First-principles data

When Sr3Nb5O15 [P4/mbm] is calculated with r2SCAN, the cell volume V (Z = 2) is 613.2 Å³ and the volume per atom is 13.33 Å³.
When B7N4P3 [I-4m2] is calculated with SCAN+rVV10, the unit cell volume is 226.4 Å³, the number of formula units Z is 2 and the volume per atom is 8.085 Å³.